First-principles data

hybrid DFT (HSE06) gives AcHCl2 (space group P21/m) a computed Eg of 5.26 eV.
DFT (r2SCAN) predicts that Na5LiCl6 (space group C2/m) has a computed Eg of 6.09 eV.
HISS gives PbCd3S3Te (space group P3m1) a computed Eg of 1.54 eV.
DFT (r2SCAN) gives Ga6PdIrBa2 (space group R-3m) a computed Eg of 0.00 eV.